Simulation summary

When monoclinic AlB4Fe4Ga [C2/m] is calculated with DFT (LDA) (remark: doubtful: it includes the strain energy of another functional's geometry), the mixing energy relative to Fe2AlB2 and Fe2GaB2 in the Cmmm structure is -2.339 meV per atom.